DFT results

- C<sub>18</sub>H<sub>18</sub>ClFeN (P-1), Mössbauer signal from 57Fe nuclei: r2SCAN+rVV10 Fe Mössbauer shift δ (w.r.t. alpha-Fe) 0.40 mm/s, quadrupole splitting ΔE<sub>Q</sub> of Fe 1.96 mm/s, EFG V<sub>zz</sub> (Fe) 11.8 ×10²¹ V/m², asymmetry parameter η of the Fe EFG tensor 0.01
- HfTiFe<sub>2</sub>Co<sub>2</sub>Al<sub>2</sub> (P-4m2), Mössbauer signal from 57Fe nuclei: r²SCAN Fe Mössbauer shift δ (w.r.t. alpha-Fe) 0.07 mm/s, quadrupole splitting ΔE<sub>Q</sub> of Fe -0.06 mm/s, EFG V<sub>zz</sub> (Fe) -0.31 ×10²¹ V/m², asymmetry parameter η of the Fe EFG tensor 0.76